Calculated properties

Formula & Symmetry & Case & Theory & Remark & Result \\
\hline
Hf$_{2}$TaZn & P4/mmm & - & r²SCAN & - & Hf–Zn nearest-neighbor distance 2.88 Å; Hf–Ta nearest-neighbor distance 2.97 Å \\
AlB$_{6}$Ti$_{2}$ & P6/mmm & - & r²SCAN & - & partial DOS of Ti 3d states at E$_{F}$ per eV and Ti atom 0.46; partial DOS of Al 3p states at E$_{F}$ per eV and Al atom 0.038; partial DOS of B 2p states at E$_{F}$ per eV and B atom 0.063 \\
Ag$_{2}$Pt$_{3}$ & - & (0001) thin film, ≈12-Å-thick layer & rev-vdW-DF2 & - & density of states within about 0.2 eV of the Fermi energy 0.668 states/eV per atom \\
monoclinic HfO$_{2}$ & - & substitutional Mg impurity at the Hf site & HSE & shallow levels aren't counted & most negative thermodynamically stable charge state -2 e \\
Ag$_{3}$NbS$_{2}$Se$_{2}$ & Cmm2 & conduction-band electrons & HSE06+SOC & - & Seebeck coefficient at 600 K and a carrier concentration of 1e+18 cm⁻³ -704 μV K⁻¹; Seebeck coefficient at 600 K and a carrier concentration of 1e+19 cm⁻³ -506 μV K⁻¹; Seebeck coefficient at 600 K and a carrier concentration of 1e+20 cm⁻³ -309 μV K⁻¹; Seebeck coefficient at 600 K and a carrier concentration of 1e+21 cm⁻³ -122 μV K⁻¹ \\
Cr$_{3}$O$_{10}$Sr$_{4}$ & I4/mmm & under biaxial strain of -0.8% in the (001) plane & CHGNet 0.3.0 (machine-learned potential) & not the ground state & V/N 12.5 Å³/atom \\
CoH$_{6}$LiNa$_{2}$ & P$\bar{3}$m1 & neutral O interstitial, supercell size: 60 atoms & DD-r2SCANH & - & calculated widest DOS gap near the Fermi level E$_{F}$ 5.950 eV; calculated electronic gap between occupied and empty levels 5.950 eV \\
Pb$_{3}$STe$_{3}$Zn & R3m & - & mBEEF & - & heat of formation -0.35 eV per atom \\
Cr$_{2}$InO$_{8}$Rb & C2/m & - & r²SCAN & - & heat of formation -1.94 eV per atom \\
CaCdS$_{4}$Zn$_{2}$ & Amm2 & under uniaxial strain of -1.5% in the [100] direction & r2SCAN+D4 & - & direction-averaged optical dielectric constant 5.025; n$_{avg}$ (long-wavelength limit, mean over directions) 2.242 \\
Ca$_{2}$N$_{3}$V & C2/c & - & r²SCAN & - & calculated minimum direct band gap 2.09 eV \\
Ba$_{3}$Nb$_{6}$O$_{26}$Si$_{4}$ & P$\bar{6}$2m & (0001) facet, terminated by 6 O over 3 Nb, from the bulk band edges & HSE & - & E$_{vac}$ − E$_{CBM}$ 5.25 eV \\
CuPd$_{2}$Zn$_{3}$ & P4/mmm & - & r²SCAN & - & imaginary dielectric function ε$_{2}$ (interband only) at 0.5 eV 29; imaginary dielectric function ε$_{2}$ (interband only) at 0.75 eV 50; imaginary dielectric function ε$_{2}$ (interband only) at 1 eV 35; imaginary dielectric function ε$_{2}$ (interband only) at 1.25 eV 18; imaginary dielectric function ε$_{2}$ (interband only) at 1.5 eV 13; imaginary dielectric function ε$_{2}$ (interband only) at 2 eV 6.6 \\
KPbPu2Cl8 & P2/m & - & r2SCAN+U & - & Pu-projected spin moment magnitude from a calculation with spin-orbit coupling 4.96 μB; total spin magnetic moment with spin-orbit coupling 10.70 μB per formula unit \\
AuIn$_{2}$Pd & P$\bar{3}$m1 & (0001) facet, terminated by In over Pd and, on the other side, terminated by Au over In & r²SCAN & - & mean specific surface energy 1.10 J m⁻²; average of the principal surface stresses (mean of both faces, tension positive) 0.7 N/m \\
PtInGe & Cmce & - & r2SCAN, with independent particles & - & film k at 193 nm 2.26; index of refraction of the film at 193 nm 1.42 \\
BiGe$_{2}$NbO$_{6}$ & R3 & - & HSE & - & calculated min. direct gap 3.062 eV \\
CoNi & C2/m & - & r²SCAN & - & Co 3d orbital occupancy per atom 7.7; centroid of the occupied Co 3d PDOS (E$_{F}$ = 0) -2.97 eV; Ni 3d orbital occupancy per atom 8.8; centroid of the occupied Ni 3d PDOS (E$_{F}$ = 0) -2.53 eV \\
Ag$_{3}$Ba$_{2}$Sr & P4/mmm & - & r²SCAN & - & L* value 68; CIE 1976 a* coordinate -3; CIE 1976 b* coordinate -13; chroma C* 14 \\
FeH$_{6}$O$_{6}$P$_{3}$ & R$\bar{3}$ & - & r2SCAN+rVV10 & - & bulk elastic modulus 25 GPa \\
O$_{9}$RhSr$_{3}$Ti$_{2}$ & P$\bar{3}$m1 & - & r²SCAN & - & DOS at E$_{F}$ 0.27 per eV per atom \\
HgMo$_{5}$O$_{32}$TaY$_{9}$ & P2 & - & GGA-PBEsol & - & calculated bandgap 1.35 eV \\
C$_{19}$H$_{17}$ClO$_{2}$ & P$\bar{1}$ & - & r2SCAN+rVV10 & - & convex hull distance ΔE$_{hull}$ 188 meV/atom; cohesive energy E$_{c}$ 5.07 eV per atom; D$_{calc}$ 1.42 g cm⁻³ \\
BaBi2Nb2O9 & I4/mmm & - & HSE & - & ε$_{∞}$ 5.55; index of refraction 2.36; birefringence δ 0.101; reflectivity below the band gap 0.163; electronic polarizability 27.6 Å³ per formula unit \\